1. C₉H₄IN₃S₂ (#14): rVV10 (remark: doubtful: it relaxed to a cell whose proportions differ from the given one's by over 8%) bulk modulus 14 GPa
2. DyICl₂ (#63): r²SCAN+rVV10 bulk modulus 27 GPa